{"compound": "Sc2W3Si4", "space_group": "P2_1/c", "method": "r²SCAN", "unscreened Drude plasma energy [eV]": 1.89, "smallest principal value of unscreened ħω_p [eV]": 1.78, "energy of the lowest-lying plasmon [eV]": 20.14, "αs (opaque sample) [%]": 46, "visible transmittance T_vis at a film thickness of 10 nm [%]": 25, "width of the photon-energy range with hyperbolic dispersion [eV]": 0.00}
{"compound": "Ba2Pd6CuSi", "space_group": "C2/m", "method": "r²SCAN", "number of 3p electrons per silicon atom in filled states": 2.8, "normalized first moment of the occupied Si 3p projected density of states about EF [eV]": -3.67}
{"compound": "Ag5(PO4)Se", "space_group": "P4/nmm", "system": "O(Se) defect, in the growth that favours it most", "method": "r2SCAN with HSE06 band edges", "formation energy (EF = Eg/2) [eV]": 1.68}
{"compound": "Ta2Ru", "space_group": "I4/mcm", "method": "r²SCAN", "crystallographic density Dx [g/cm³]": 14.94, "mean nearest-neighbor separation [Å]": 2.680, "lattice parameter a [Å]": 6.205, "unit-cell edge length c [Å]": 5.344, "Ru-site bond length averaged over the 10 nearest neighbours [Å]": 2.682}
{"compound": "La5PdZn4", "space_group": "P4/mmm", "method": "r²SCAN", "wavelength of the dip in reflectivity [nm]": 620, "reflectance at the dip minimum [%]": 56}
{"compound": "Ag6IrBr12", "space_group": "R-3", "method": "r2SCAN+rVV10", "formation enthalpy [eV atom⁻¹]": -0.35}
{"compound": "YAgOTe", "space_group": "P4/nmm", "system": "conduction electrons", "method": "HSE06+SOC", "thermopower at 600 K for a doping level of 1e+18 cm⁻³ [μV/K]": -668, "thermopower at 600 K for a doping level of 1e+19 cm⁻³ [μV/K]": -473, "thermopower at 600 K for a doping level of 1e+20 cm⁻³ [μV/K]": -299, "thermopower at 600 K for a doping level of 1e+21 cm⁻³ [μV/K]": -147}
{"compound": "amorphous Al2Hf2O7 on monolayer MoTe2", "method": "r²SCAN", "remark": "a learned potential made the glass; this method failed its lab check", "density of the dielectric [g/cm³]": 6.537, "optical dielectric constant of the insulator": 3.517}